Calculated properties

When Nd7AsBr12 [R-3, #148] is calculated with r²SCAN+rVV10, the field gradient Vzz (As) is 1.02 ×10²¹ V/m², the field gradient's asymmetry (As) is 0.00, the quadrupole coupling size (As) is 7.68 MHz and the highest NQR line (As) is 3.84 MHz. We ran BLYP on YSO [Cm] (Cm order with 82% unlike pairs) and found that its volume is 19.5 Å³/atom. We ran r²SCAN on a neutral platinum monovacancy in GaPtLa [Pnma, #62] (Pt-rich) and found that its formation energy is 2.87 eV. When holes in Bi2Si2O7 [C2/m, #12] is calculated with r²SCAN + SOC, the Seebeck coefficient at 900 K (doping 1e+18 per cm³) is 703 μV/K, the Seebeck coefficient at 900 K (doping 1e+19 per cm³) is 505 μV/K, the Seebeck coefficient at 900 K (doping 1e+20 per cm³) is 308 μV/K and the Seebeck coefficient at 900 K (doping 1e+21 per cm³) is 128 μV/K. When Mg on La's site in Li5La5Si4N12 [P-4b2] (site 2d at 0 0.5 0.5) is calculated with r²SCAN with HSE06 band edges (remark: further charges may be stable), the transition level above valence band (0/-1) is 0.89 eV and the transition level below conduction band (0/-1) is 2.65 eV. We ran r²SCAN on Au4ZrSc3 [R-3m, #166] and found that its volume is 19.5 Å³/atom. When Co3NiAs3S5 [R3, #146] is calculated with HSE06, the computed gap of one spin is 2.42 eV. We ran HSE06 on AlLiRb2F6 [P-3m1, #164] and found that its formation energy is -3.31 eV/atom. We ran r²SCAN on Ga3Co4Mn [R-3m, #166] (-2.4% biaxial strain parallel to (0001)) (remark: without LO-TO splitting) and found that its highest zone-center phonon frequency is 305 cm-1. When holes in SnBeP2 [I-42d, #122] is calculated with r²SCAN + SOC, the Seebeck coefficient at 300 K (doping 1e+18 per cm³) is 462 μV/K, the Seebeck coefficient at 300 K (doping 1e+19 per cm³) is 275 μV/K, the Seebeck coefficient at 300 K (doping 1e+20 per cm³) is 126 μV/K and the Seebeck coefficient at 300 K (doping 1e+21 per cm³) is 41 μV/K. We ran r²SCAN and r²SCAN+rVV10 on Ba2S3 [I41md] (remark: signs depend on the cell's orientation) and found that its ions' part of the Pockels coefficient (r33) is -0.86 pm/V, its ions' part of the Pockels coefficient (r51) is 1.61 pm/V and its ions' part of the Pockels coefficient (r13) is 0.61 pm/V. We ran r²SCAN on Na2Se2O7 [P-1] and found that its elastic constant (C45) is 2.1 GPa, its elastic constant (C46) is -2.2 GPa and its elastic constant (C56) is 4.2 GPa. We ran r²SCAN+rVV10 with HSE06 band edges on Zn vacancy in MgZnTe2 [I-42d] (in the growth that favours it most) (remark: further charges may be stable) and found that its formation energy with Fermi level at valence band top (charge -1) is 2.50 eV and its formation energy with Fermi level at valence band top (charge -2) is 3.64 eV. When C2H6MnO6 [P2_1/c, #14] is calculated with r²SCAN+U+rVV10, the energy above hull is 89 meV/atom and the density is 2.07 g/cm³. When the (0001) surface of La2MgVO6 [R-3] (ending in LaO3 over V, from the bulk band edges) is calculated with r²SCAN+U, the surface ionization energy is 3.72 eV. When 1T-ZrTe2 [P-3m1] is calculated with r²SCAN+rVV10, the density is 6.20 g/cm³, the energy above competing phases is -72 meV/atom, the cohesive energy is 4.72 eV/atom and the states at Fermi level is 0.20 per eV per atom. When it is measured, the density is 6.38 g/cm³ and the cohesive energy is 4.58 eV per atom (heats of formation).